r²SCAN predicts that Y2Zr5O10N2 (space group P-1) has a total magnetic moment per formula unit of 0.00 μB.

r²SCAN gives triclinic RhV6Hf (space group P1) a total magnetic moment per formula unit of 0.12 μB.

r2SCAN+U gives trigonal MnInB2F8 (space group P-3m1) a total magnetic moment per formula unit of 0.00 μB.

r2SCAN+SOC gives hexagonal VWCd2N4 (space group P-6m2) (remark: another spin order may be lower) a total magnetic moment per formula unit of 0.88 μB.